[r2SCAN meta-GGA] CdGa₄O₄ (#14): unit cell volume = 290.2 Å³, number of atoms in the cell = 18, volume per atom = 16.12 Å³
[PET-OMAD-S (machine-learned potential)] In₂AlBN₄ (#38): cell volume V = 183.0 Å³, number of atoms in the cell = 16
[DFT (PBEsol)] Ti₂Ta₅ (#166): unit cell volume (hexagonal axes) = 363.8 Å³, number of atoms in the cell = 21, volume per atom = 17.32 Å³
[SevenNet-l3i5 (machine-learned potential)] GeSiO₄ (#9): unit cell volume = 390.6 Å³, number of formula units Z = 4
[DFT (PBEsol)] ThSiS₄ (#88): conventional cell volume = 508.1 Å³, number of formula units Z = 4
[SevenNet-l3i5 (machine-learned potential)] TlPbBr3 (R3c): volume of the unit cell (hexagonal axes) = 1212 Å³, number of atoms in the cell = 30
[vdW-DF-cx] monazite-type SrSeO₄: cell volume (Z = 4) = 349.4 Å³
[WC] Zr2VN3 (P-3m1) (remark: doubtful): unit cell volume = 64.89 Å³, number of atoms in the cell = 6
[PBE+U] BaSrV₄O₈ (#4): unit cell volume = 461.7 Å³, number of formula units Z = 2
[r2SCAN meta-GGA] Na6ZnSb2 (C2/m): unit cell volume = 498.6 Å³, number of formula units Z = 2, volume per atom = 27.70 Å³
[HISS] InBi (I4/m): volume of the unit cell = 477.7 Å³, number of atoms in the cell = 16, volume per atom = 29.85 Å³
[r²SCAN+U] CuMg₂V₂O₈ (#14): unit cell volume = 287.8 Å³, number of atoms in the cell = 26
[DFT (PBE)] Ti₂CN (#123): volume of the conventional unit cell = 39.35 Å³, number of formula units Z = 1
[DFT (PBEsol)] MoRhAl (#107): unit cell volume = 84.25 Å³, number of formula units Z = 2
[DFT (PBEsol)] SrZn₅ (#216): unit-cell volume = 436.5 Å³, number of atoms in the cell = 24
[HSEsol] KCuH₃ (#139): volume of the conventional unit cell = 240.5 Å³, number of atoms in the cell = 20
[r2SCAN meta-GGA] CaN₂ (#139): cell volume (6 atoms) = 77.40 Å³, volume per atom = 12.90 Å³
[HSE06 hybrid DFT] TiOs2Ge (Fm-3m): unit-cell volume = 223.0 Å³, number of atoms in the cell = 16, volume per atom = 13.94 Å³
[r2SCAN meta-GGA] Fe₂VAl (#225): cell volume = 181.1 Å³, number of atoms in the cell = 16
[HSEsol] Hf3SnO8 (P1): unit cell volume (Z = 1) = 136.7 Å³
[PET-OMAD-S (machine-learned potential)] chalcopyrite CuGaSe₂: conventional cell volume = 343.8 Å³, number of formula units Z = 4
[DFT (PBE)] TaNbC2 (P4/mmm): conventional cell volume = 45.33 Å³, number of formula units Z = 1
[r2SCAN meta-GGA] Na₃Ta₂NbN₆ (#12): unit cell volume (Z = 2) = 285.4 Å³
[r²SCAN+rVV10] LiBa₂InTe₃ (#186): volume of the conventional unit cell (14 atoms) = 506.7 Å³
[HSE06 hybrid DFT] Ag₂CdI₄ (#121): volume of the unit cell (14 atoms) = 559.6 Å³
[r²SCAN+rVV10] Rb₂LiAlBi₂ (#72): volume of the unit cell (24 atoms) = 804.5 Å³
[r2SCAN meta-GGA] Mg₄Ge₄Te₃SSe₄ (#1): cell volume (16 atoms) = 396.2 Å³
[r2SCAN meta-GGA] Ba₃In₂Ga₂ (#71): unit cell volume = 507.6 Å³, number of formula units Z = 2, volume per atom = 36.26 Å³
[DFT (PBEsol)] wurtzite ZnPo: unit-cell volume = 123.9 Å³, number of atoms in the cell = 4, volume per atom = 30.99 Å³
[r²SCAN+rVV10] CoAuAgIn (#119): unit cell volume (Z = 2) = 134.2 Å³
[r2SCAN meta-GGA] Sr₃MgIn₂ (#65): unit cell volume = 412.0 Å³, number of formula units Z = 2, volume per atom = 34.33 Å³
[r²SCAN+D4] Sb₄Te₃ (#166): cell volume (hexagonal axes, 21 atoms) = 680.3 Å³